Simulation summary

When P-4m2 AlGaAs2(100) [zincblende (110)] on I41/a SrAu2O4(110) is calculated with r2SCAN+rVV10, the work of separation is 3.15 J/m², the shortest distance across is 1.72 Å and the interface dipole is 0.65 eV.
When I4/mmm SnF4(001) on Fd-3m Ge(100) is calculated with r2SCAN+rVV10, the work of separation is 0.477 J/m², the shortest distance across is 2.03 Å and the interface dipole is 1.96 eV.
We ran r2SCAN+rVV10 on cubic ScNiBi(110) covered by orthorhombic Ag2SiO3(011) and found that its work of separation is 2.34 J/m², its shortest distance across is 2.05 Å and its interface dipole is 0.462 eV.
We ran r2SCAN+rVV10 on cubic FeSi(100) covered by cubic AgSbF6(100) and found that its work of separation is 1.00 J/m², its shortest distance across is 2.10 Å and its interface dipole is 0.76 eV.
We ran r2SCAN+rVV10 on orthorhombic MgTi2O5(110) covered by A15 W(100) (remark: this method failed a lab check: work of separation) and found that its work of separation is 2.11 J/m².
In experiments on Pd on C (graphite), the work of adhesion is 2.5 J/m² (1833 K, liquid metal, contact angle). When Pd(001)/C(0001) (graphite type) is calculated with r2SCAN+rVV10 (remark: this method failed its lab check), the work of separation is 0.69 J/m², the work of adhesion (at most twice the metal's surface energy) is 0.69 J/m² and the contact angle is 132 degrees.
When cubic PbSe(100) covered by tetragonal TiGa3(001) is calculated with r2SCAN+rVV10 (remark: this method failed a lab check: work of separation), the work of separation is 1.41 J/m².
When cubic InAs(110) covered by trigonal CaMg2N2(0001) is calculated with r2SCAN+rVV10, the work of separation is 0.662 J/m², the shortest distance across is 2.22 Å and the interface dipole is -1.48 eV.
We ran r2SCAN+rVV10 on trigonal HfS2(0001) covered by hexagonal Nb3S4(10-10) (remark: this method failed a lab check: work of separation) and found that its work of separation is 0.96 J/m².
We ran r2SCAN+rVV10 on rhombohedral Sb(01-15) covered by W5Si3-type V5Si3(110) and found that its work of separation is 2.19 J/m², its shortest distance across is 2.62 Å and its contact potential is -0.13 eV.
We ran r2SCAN+rVV10 on MgCu2-type HfMo2(110) covered by P-Ti3AlC(110) and found that its work of separation is 5.22 J/m², its shortest distance across is 2.61 Å and its contact potential is -0.51 eV.
When 4H SiC(11-20) covered by rhombohedral Ga2O3(01-12) is calculated with r2SCAN+rVV10, the work of separation is 3.80 J/m², the shortest distance across is 1.67 Å and the interface dipole is -0.74 eV.
When Sr(111)/TaN-terminated ε-Fe2N-type Ta2N(10−11) is calculated with r2SCAN+rVV10, the work of separation is 1.81 J/m², the work of adhesion (at most twice the metal's surface energy) is 0.86 J/m², the contact angle is 0 degrees and the spacing is 2.09 Å.
We ran r2SCAN+rVV10 on cubic TaN(100) covered by hexagonal Ta2GaC(0001) and found that its work of separation is 3.88 J/m², its shortest distance across is 2.19 Å and its contact potential is 2.04 eV.
We ran r2SCAN+rVV10 on hexagonal WC(11-20) covered by fcc Co(111) and found that its work of separation is 4.51 J/m², its shortest distance across is 1.91 Å and its contact potential is 0.37 eV.
When cubic BaSnO3(110) covered by cubic CuBr(110) is calculated with r2SCAN+rVV10, the work of separation is 0.895 J/m², the shortest distance across is 1.91 Å and the interface dipole is 0.310 eV.
When cubic RbBr(110) covered by hexagonal NaO(10-10) is calculated with r2SCAN+rVV10, the work of separation is 0.495 J/m², the shortest distance across is 2.75 Å and the interface dipole is -0.656 eV.
We ran r2SCAN+rVV10 on rhombohedral Tl2O(0001) covered by cubic SrS(100) and found that its work of separation is 0.36 J/m², its shortest distance across is 3.66 Å and its interface dipole is -0.25 eV.
When cubic ZnS(110) covered by tetragonal HgCdTe2(100) [zincblende (110)] is calculated with r2SCAN+rVV10, the work of separation is 0.27 J/m², the shortest distance across is 2.65 Å and the interface dipole is -0.41 eV.
We ran r2SCAN+rVV10 on Pb(111)/B-terminated aluminium diboride-type AlB2(10−14) and found that its work of separation is 1.18 J/m², its work of adhesion (at most twice the metal's surface energy) is 0.93 J/m², its contact angle is 0 degrees and its spacing is 2.07 Å.
When tetragonal InGaSb2(112) [zincblende (110)] covered by cubic ZrO2(110) is calculated with r2SCAN+rVV10, the work of separation is 0.92 J/m², the shortest distance across is 1.82 Å and the interface dipole is -1.46 eV.
We ran r2SCAN+rVV10 on cubic GaP(100) covered by tetragonal TiAl(001), lattice match 2 (remark: this method failed a lab check: work of separation) and found that its work of separation is 3.75 J/m².
We ran r2SCAN+rVV10 on hexagonal TiB2(10-11) covered by hexagonal NbB2(10-11) and found that its work of separation is 5.71 J/m², its shortest distance across is 1.76 Å and its contact potential is -0.231 eV.
When I4/mmm Ba3In2O6(001) on R-3m CuRhO2(01-12) is calculated with r2SCAN+rVV10, the work of separation is 1.18 J/m², the shortest distance across is 2.11 Å and the interface dipole is -1.77 eV.